First-principles data

perturbation theory (r2SCAN) predicts that CaGeTe2 in R-3m (temperature: 300, bands: hse06, carriers: electrons, doping: 19) has an electronic relative permittivity εel provided to AMSET of 11.9.
perturbation theory (r2SCAN) gives Cu3Mg2SbO6 in R-3c an electronic relative permittivity εel provided to AMSET of 4.9.